Calculated properties

YBiAl2O6 in R3, (01-15) surface plane by r2SCAN => specific surface energy 1.41 J m-2
Y2ScInS6 in R3 by r2SCAN => In NQCC (absolute value) 34.7 MHz, highest zero-field quadrupole resonance frequency of the In nuclei 5.78 MHz